First-principles data

orthorhombic GaAl2B2N5 (space group Imm2, No. 44) was studied in DFT-r2SCAN, where its conventional cell volume (20 atoms) equals 172.5 Å³.
Within r²SCAN+rVV10, triclinic ordered In1.5Al0.5TiSe5 (space group P1, No. 1) is found to have a conventional cell volume (16 atoms) of 394.1 Å³ and a volume per atom of 24.63 Å³.
Within DFT-r2SCAN, tetragonal ordered Ga0.5Al0.5Sb (space group I-42d, No. 122) is found to have a conventional cell volume (16 atoms) of 466.4 Å³.
Within mBEEF, cubic La2ZnGe (space group Fm-3m, No. 225) is found to have a conventional cell volume of 413.9 Å³ and a number of atoms in the cell of 16.
Within r²SCAN+D4, monoclinic C4H9NO4S (space group Pc, No. 7) is found to have a conventional cell volume of 354.9 Å³, a number of formula units Z of 2 and a volume per atom of 9.340 Å³.
orthorhombic YCuS2 (space group Pnma, No. 62) was studied in DFT-HSE06, where its conventional cell volume equals 335.0 Å³ and its number of formula units Z equals 4.
Within PBEsol+D3(BJ), rhombohedral Mg3ZnS4 (space group R-3m, No. 166) is found to have a conventional cell volume (hexagonal axes) of 399.0 Å³ and a number of formula units Z of 3.
trigonal Zr3Co8Al (space group P3m1, No. 156) was studied in DFT-r2SCAN, where its conventional cell volume (12 atoms) equals 162.5 Å³.
Within DFT-r2SCAN, Ca3Cu2Zn2P4 (space group P-3m1) is found to have a conventional cell volume of 204.8 Å³ and a number of formula units Z of 1.
Within DFT-r2SCAN, Ti3CrCo4Si4 (space group P-62m) is found to have a conventional cell volume (36 atoms) of 452.5 Å³.
cubic ordered ScHf0.75Zr0.25Fe4 (space group P-43m, No. 215) was studied in DFT-r2SCAN, where its conventional cell volume (24 atoms) equals 349.2 Å³.
Within DFT-r2SCAN, trigonal Sc3Hf6Ti3AsTe23 (space group P31m, No. 157) is found to have a conventional cell volume of 1169 Å³ and a number of atoms in the cell of 36.
Within DFT-PBEsol, HfNb3Si4 (space group Pm) is found to have a conventional cell volume of 124.0 Å³ and a number of atoms in the cell of 8.
rhombohedral Al8As3PSb4 (space group R3m, No. 160) was studied in MACE-MPA-0 (machine-learned potential), where its conventional cell volume (hexagonal axes) equals 1245 Å³, its number of formula units Z equals 3 and its volume per atom equals 25.93 Å³.
Within r²SCAN+rVV10, CdI (space group P-3m1) is found to have a conventional cell volume (Z = 2) of 148.2 Å³.
NaGe3P3 (space group Pmc21) was studied in DFT-r2SCAN, where its conventional cell volume (14 atoms) equals 318.9 Å³.